DFT results

When a Si-on-C substitution (SiC) (next to 2 Ta and 4 Ti) in C<sub>5</sub>TaTi<sub>4</sub> (space group I4/m, tetragonal) (1 in 15) is calculated with BEEF-vdW, the density of states within about 0.4 eV of the Fermi energy is 0.248 states/eV per atom. When AgCuGaInTe<sub>4</sub> (space group I-4, tetragonal) is calculated with r2SCAN+rVV10 and r2SCAN, the mean ε<sub>∞</sub> is 10.88. We ran LDA (VWN) on MoZrTa2Si2 (space group Fmm2) and found that its density of states within about 0.2 eV of the Fermi energy is 0.642 states/eV per atom. When RhSbTa<sub>5</sub>V (space group Pmm2, orthorhombic) is calculated with DFT-HSE06, the heat of formation is -0.26 eV atom⁻¹. When chrysoberyl-type BeCr<sub>2</sub>O<sub>4</sub> is calculated with r2SCAN+U, the vibrational free energy at 50 K is 90 meV atom⁻¹, the vibrational free energy at 100 K is 90 meV atom⁻¹, the vibrational free energy at 200 K is 86 meV atom⁻¹, the vibrational free energy at 298 K is 77 meV atom⁻¹, the vibrational free energy at 600 K is 19 meV atom⁻¹ and the vibrational free energy at 1000 K is -111 meV atom⁻¹. We ran r2SCAN with HSE06 band edges on an In-on-Cd substitution (InCd) in BiBrCdS<sub>2</sub> (space group C2/m, monoclinic) (site 2a at 0 0 0) and found that its N<sub>unpaired</sub> (q = +1) is 0.00 and its N<sub>unpaired</sub> (q = 0) is 1. When SrScHfPt2 (space group I-4m2) is calculated with DFT-r2SCAN, the Sc NQCC (absolute value) is 20.5 MHz, the highest NQR transition frequency for Sc is 4.40 MHz and the quadrupole asymmetry parameter for hafnium is 0.00. We ran DFT-r2SCAN on BaSrGe4 (space group Immm) and found that its Ba 5d partial density of states at the Fermi level per eV per Ba atom is 0.44, its Sr 4d partial density of states at the Fermi level per eV per Sr atom is 0.26, its Ge 4s partial density of states at the Fermi level per eV per Ge atom is 0.081 and its Ge 4p partial density of states at the Fermi level per eV per Ge atom is 0.32. When Ba3Ir4Zn2 (space group C2/m) is calculated with DFT-r2SCAN, the ω<sub>p</sub> is 2.51 eV, the v<sub>F</sub>,rms is 3.08 ×10⁵ m/s, the ρ<sub>0</sub> × λ is 28.1 ×10⁻¹⁶ Ω m², the lowest Drude plasma frequency is 1.60 eV, the highest plasma frequency ω<sub>p</sub> in any direction is 2.97 eV and the product of resistivity and electron mean free path along the most favourable axis is 20.0 ×10⁻¹⁶ Ω m². When In<sub>3</sub>LaLu<sub>2</sub> (space group P4/mmm, tetragonal) is calculated with DFT-r2SCAN, the atomic volume is 26.7 Å^3/atom. When Pd2Au6Al (space group C2/m) is calculated with DFT-r2SCAN, the calculated energy gap is 0.00 eV. When BiCaPd<sub>2</sub> (space group Fm-3m, cubic) is calculated with DFT-r2SCAN, the Pd 4d PDOS per atom integrated over occupied states is 9.6, the normalized first moment of the occupied Pd 4d projected density of states about E<sub>F</sub> is -2.67 eV, the Bi 6s PDOS per atom integrated over occupied states is 1.8, the normalized first moment of the occupied Bi 6s projected density of states about E<sub>F</sub> is -11.22 eV, the Bi 6p PDOS per atom integrated over occupied states is 3.7 and the normalized first moment of the occupied Bi 6p projected density of states about E<sub>F</sub> is -3.25 eV. We ran DFT-r2SCAN on Gd<sub>3</sub>O<sub>6</sub>Y(14-50) (space group R-3, rhombohedral) (outermost layer O (out of GdO), subsurface O, Gd (out of GdO) and Gd<sub>4</sub>Y<sub>2</sub>O<sub>8</sub>, from the bulk band edges) and found that its E<sub>vac</sub> − E<sub>CBM</sub> is 1.06 eV. When CN<sub>3</sub>Ti<sub>2</sub>V<sub>2</sub> (space group Imm2, orthorhombic) is calculated with DFT-PBEsol, the Debye temperature (elastic) is 921.7 K. We ran r2SCAN+rVV10 on BaTb<sub>2</sub>Te<sub>4</sub> (space group Pnma, orthorhombic) and found that its rigidity modulus is 22.5 GPa, its elastic modulus is 57.8 GPa, its ν is 0.28, its volumetric mass density is 6.46 g cm⁻³, its bulk modulus of elasticity is 44.1 GPa and its universal anisotropic index is 0.12. When La<sub>2</sub>NiPdSb<sub>2</sub> (space group P-6m2, hexagonal) is calculated with DFT-r2SCAN, the electric field gradient V<sub>zz</sub> at La is -1.64 ×10²¹ V/m², the quadrupole asymmetry parameter for lanthanum is 0.00, the La NQCC (absolute value) is 8.16 MHz, the highest NQR transition frequency for La is 1.75 MHz, the electric field gradient V<sub>zz</sub> at Ni is 3.77 ×10²¹ V/m² and the quadrupole asymmetry parameter for nickel is 0.00. When MoNdO<sub>4</sub> (space group C2/c, monoclinic) is calculated with Boltzmann equation in r2SCAN, the coherence fraction κ<sub>C</sub>/(κ<sub>P</sub> + κ<sub>C</sub>) at 300 K from r2SCAN BTE calculations is 9.73 % and the r2SCAN BTE mode-averaged phonon linewidth normalized by frequency at 300 K is 3.14 %. We ran DFT-r2SCAN on the (010) surface of RbGaP (space group C2/m) (4.0 Å film) and found that its surface ionization potential (IP) is 2.21 eV. When In substituting for Hf in BaHfN2 (space group P4/nmm) (1 in 8) is calculated with DFT-PBEsol (remark: doubtful), the cell spin magnetic moment is 0.225 μB and the maximum atom-resolved spin moment is 0.050 μB. We ran DFT-r2SCAN on Ag<sub>5</sub>S<sub>6</sub>Sb (space group C2/m, monoclinic) and found that its ω<sub>p</sub> is 2.13 eV, its v<sub>F</sub>,rms is 2.69 ×10⁵ m/s, its ρ<sub>0</sub> × λ is 31.4 ×10⁻¹⁶ Ω m², its lowest Drude plasma frequency is 1.87 eV, its highest plasma frequency ω<sub>p</sub> in any direction is 2.42 eV and its product of resistivity and electron mean free path along the most favourable axis is 25.9 ×10⁻¹⁶ Ω m². When PdAgSn (space group P4/nmm) is calculated with DFT-r2SCAN, the heat of formation is -0.21 eV atom⁻¹. We ran r2SCAN with HSE06 band edges on a Zn-on-Sc substitution (ZnSc) in B-type O<sub>3</sub>Sc<sub>2</sub> (space group C2/m, monoclinic) (site 4i at 0.47 0 0.18, in the growth that favours it most) and found that its ΔE<sub>f</sub>(q = 0) with the Fermi energy at the VBM is 1.72 eV and its ΔE<sub>f</sub>(q = -1) with the Fermi energy at the VBM is 2.73 eV. When Cs<sub>3</sub>Cu<sub>2</sub>F<sub>7</sub> (space group I4/mmm, tetragonal) is calculated with DFT-HSE06, the calculated energy gap is 2.96 eV. We ran r2SCAN+rVV10 on Nb<sub>3</sub>Se<sub>6</sub>Ti (space group P6<sub>3</sub>22, hexagonal) and found that its incompressibility is 86 GPa. We ran DFT-r2SCAN on CuP<sub>2</sub> (space group P2<sub>1</sub>/c, monoclinic) (at 600 K) and found that its 50% thermal conductivity accumulation frequency is 51 1/cm and its 90% thermal conductivity accumulation frequency is 162 1/cm. When ordered Ba<sub>0.25</sub>Sr<sub>0.75</sub>Al<sub>2</sub> (space group P3m1, trigonal) is calculated with DFT-r2SCAN, the bare conduction-electron plasma energy E<sub>p</sub> is 4.16 eV, the smallest eigenvalue of the unscreened plasma frequency tensor is 3.61 eV, the energy of the lowest plasmon mode is 11.91 eV, the −Re(ε)/Im(ε) at a wavelength of 633 nm is 0.36, the total solar absorptance of an opaque surface is 35 % and the visible transmittance T<sub>vis</sub> at a film thickness of 10 nm is 27 %. We ran r2SCAN+rVV10 on GeSb<sub>2</sub>Te<sub>4</sub> (space group Pbam, orthorhombic) and found that its m<sub>e</sub>* is 0.31 m_e. We ran r2SCAN+rVV10 on C<sub>11</sub>H<sub>15</sub>BF<sub>2</sub> (space group P-1, triclinic) and found that its C 2p PDOS per atom integrated over occupied states is 3.0, its band center ε_2p − E<sub>VBM</sub> of occupied C states is -4.74 eV, its H 1s PDOS per atom integrated over occupied states is 0.7, its band center ε_1s − E<sub>VBM</sub> of occupied H states is -5.13 eV, its B 2p PDOS per atom integrated over occupied states is 1.0 and its band center ε_2p − E<sub>VBM</sub> of occupied B states is -7.25 eV. We ran DFT-r2SCAN on Mn<sub>2</sub>NZn (space group Cmcm, orthorhombic) and found that its Mn 3d partial density of states at the Fermi level per eV per Mn atom is 0.40, its Zn 3d partial density of states at the Fermi level per eV per Zn atom is 0.008 and its N 2p partial density of states at the Fermi level per eV per N atom is 0.11. When GaOPSr (space group P3m1, trigonal) is calculated with PBEsol+D3(BJ), the m<sub>e</sub>* is 0.30 m_e. We ran HSE06 + spin-orbit coupling on Zn<sub>x</sub>Cd<sub>1−x</sub>S (x = 0.375)/In<sub>x</sub>Ga<sub>1−x</sub>P (x = 0.5) grown on Ge(110) (remark: this method failed a lab check: barrier for electrons) and found that its ΔE<sub>c</sub> (In<sub>0.5</sub>Ga<sub>0.5</sub>P relative to Zn<sub>0.375</sub>Cd<sub>0.625</sub>S) is 0.486 eV. When Mn<sub>2</sub>S<sub>4</sub>Ti (space group Imma, orthorhombic) (at 300 K) is calculated with DFT-r2SCAN, the 3rd-order/2nd-order force ratio in percent for thermal displacements with classical statistics is 22, the four-phonon scattering as a percentage of all scattering of heat-carrying phonons is 8 and the tunnelling contribution as a percentage of thermal conductivity is 12.